Calculated properties

Q: What does SOGGA give for the point defect Au_Ti in Ti3Pt in Pm-3n (site fraction 1/24) (remark: doubtful: it includes the strain energy of another functional's geometry)?
A: The substitution energy is -0.18 eV.

Q: What does r2SCAN meta-GGA give for BaMg5Al2 in Immm?
A: The PDOS(EF) of barium 5d orbitals per eV per atom of Ba is 0.67 and the PDOS(EF) of aluminum 3p orbitals per eV per atom of Al is 0.64.

Task: estimate the HSE06 hybrid DFT result for Cs3Tl3GeBr8 in R-3m.
Answer: calculated electronic band gap 3.77 eV

Q: What does r2SCAN+rVV10 give for SrPtSb(10-10) surface in P-6m2 (top layer Pt, then Sb)?
A: The work function is 5.01 eV.

Q: What does r2SCAN+U give for MnAuO3 in P21/m (300 K)?
A: The heat-carrier mean free path (median) is 75 nm, the median group velocity of heat-carrying phonons is 2.8 km s⁻¹ and the thermal-conductivity-weighted median phonon lifetime is 26 ps.

Task: estimate the r2SCAN meta-GGA result for Hf2AgGa3 in Cm.
Answer: stiffness matrix element C11 213 GPa, stiffness matrix element C12 108 GPa, stiffness matrix element C13 55.7 GPa, stiffness matrix element C22 172 GPa, stiffness matrix element C23 130 GPa and stiffness matrix element C33 177 GPa

Task: estimate the r2SCAN meta-GGA result for CoIrZnGa in F-43m.
Answer: n(Co 3d) per atom summed over filled states 7.9, occupied Co 3d band centre relative to EF -1.92 eV, n(Ir 5d) per atom summed over filled states 8.3, occupied Ir 5d band centre relative to EF -2.98 eV, n(Zn 3d) per atom summed over filled states 9.9 and occupied Zn 3d band centre relative to EF -7.47 eV

Q: What does HSE06 hybrid DFT give for In2AlP2As in Cm (at 0.5 GPa)?
A: The cell length a is 21.32 Å, the cell length b is 4.110 Å, the cell length c is 7.119 Å, the density is 4.441 g/cm³, the mean nearest-neighbour distance is 2.460 Å and the shortest In–X distance (X in the first shell) is 2.518 Å.